Task: estimate the r²SCAN result for CsCl-type DyAl.
Answer: average Bader volume of Dy 19.1 Å3 and average Bader volume of Al 26.9 Å3

Task: estimate the GGA-PBEsol result for Ba6SnSiO2 in P4/mmm.
Answer: min. optical phonon freq. at Γ (imag. as negative) -25.98 cm^-1

Q: What does HSE give for monoclinic Mn3 Na1 O12 V4 in #12?
A: The maximum absolute site-projected moment within Mn spheres is 3.69 μ_B and the maximum absolute site-projected moment within V spheres is 1.19 μ_B.

Q: What does GGA-PBEsol give for tetragonal Co2 Fe2 Ni1 Pt1 in #123?
A: The min. optical phonon freq. at Γ (imag. as negative) is 106.5 cm^-1.